Simulation summary

compound, space group, functional, result
ScLa5, R32, r²SCAN, energy above hull 28 meV/atom; cohesive energy 3.92 eV/atom; states at Fermi level 1.10 per eV per atom; unenhanced Sommerfeld coefficient 15.60 mJ/(mol K²); density 5.77 g/cm³
Zn7Ru, Fm-3m, r²SCAN, energy above hull 57 meV/atom; cohesive energy 2.16 eV/atom; states at Fermi level 0.45 per eV per atom; unenhanced Sommerfeld coefficient 8.56 mJ/(mol K²); density 8.45 g/cm³
ZnRu4Ta3, Pmmm, r²SCAN, energy above hull 34 meV/atom; cohesive energy 6.75 eV/atom; states at Fermi level 0.36 per eV per atom; unenhanced Sommerfeld coefficient 6.80 mJ/(mol K²); density 13.89 g/cm³; formation energy with spin-orbit coupling -0.438 eV/atom
Zr2AlSi2, C2/c, r²SCAN, energy above hull 22 meV/atom; cohesive energy 5.63 eV/atom; states at Fermi level 0.42 per eV per atom; unenhanced Sommerfeld coefficient 4.90 mJ/(mol K²); density 5.19 g/cm³
Ti5S8, Pm, r²SCAN+rVV10, energy above hull 41 meV/atom; cohesive energy 5.38 eV/atom; states at Fermi level 0.47 per eV per atom; unenhanced Sommerfeld coefficient 14.3 mJ/(mol K²); density 3.51 g/cm³
Hf2AsP, P63/mmc, r²SCAN, energy above hull 0.0 meV/atom; cohesive energy 6.10 eV/atom; states at Fermi level 0.23 per eV per atom; unenhanced Sommerfeld coefficient 2.20 mJ/(mol K²); density 10.27 g/cm³; formation energy with spin-orbit coupling -1.352 eV/atom
SnAgCa, P-6m2, r²SCAN, energy above hull 14 meV/atom; cohesive energy 3.29 eV/atom; states at Fermi level 0.21 per eV per atom; unenhanced Sommerfeld coefficient 1.50 mJ/(mol K²); density 6.01 g/cm³; formation energy with spin-orbit coupling -0.553 eV/atom
Y6LaSe8, Fm-3m, r²SCAN+rVV10, energy above hull 38 meV/atom; cohesive energy 5.59 eV/atom; states at Fermi level 0.34 per eV per atom; unenhanced Sommerfeld coefficient 11.9 mJ/(mol K²); density 5.71 g/cm³
RhCoCr, Cmcm, r²SCAN, energy above hull 163 meV/atom; cohesive energy 4.49 eV/atom; states at Fermi level 0.84 per eV per atom; unenhanced Sommerfeld coefficient 5.94 mJ/(mol K²); density 9.29 g/cm³
Cu8Ge2Si, Immm, r²SCAN, energy above hull 63 meV/atom; cohesive energy 3.94 eV/atom; states at Fermi level 0.21 per eV per atom; unenhanced Sommerfeld coefficient 5.4 mJ/(mol K²); density 8.12 g/cm³
Zn3IrLa2Ge4, P-4m2, r²SCAN, energy above hull 97 meV/atom; cohesive energy 4.05 eV/atom; states at Fermi level 0.45 per eV per atom; unenhanced Sommerfeld coefficient 10.6 mJ/(mol K²); density 8.19 g/cm³; formation energy with spin-orbit coupling -0.557 eV/atom
InPt4Rh, C2/m, r²SCAN, energy above hull 54 meV/atom; cohesive energy 5.34 eV/atom; states at Fermi level 1.06 per eV per atom; unenhanced Sommerfeld coefficient 15.06 mJ/(mol K²); density 17.64 g/cm³; formation energy with spin-orbit coupling -0.228 eV/atom